Compound & Theory & Remark & High-frequency relative permittivity (ε$_∞$) & Static relative permittivity \\
\hline
a-In$_{0.64}$Ge$_{0.3}$Sn$_{0.06}$O$_{1.68}$ & r²SCAN+rVV10 & a learned potential made the glass & 4.04 & 13.9 \\
a-Bi$_{0.63}$Pb$_{0.37}$O$_{1.32}$ & r²SCAN+rVV10 & a learned potential made the glass & 5.30 & 25.7 \\
a-Al$_{0.6}$Zr$_{0.29}$Lu$_{0.11}$O$_{1.64}$ & r²SCAN+rVV10 & a learned potential made the glass & 3.51 & 12.9 \\
amorphous silicon aluminum zirconium oxynitride (Si$_{0.7}$Al$_{0.22}$Zr$_{0.08}$O$_{0.868}$N$_{0.682}$) & r²SCAN+rVV10 & a learned potential made the glass & 3.38 & 8.46 \\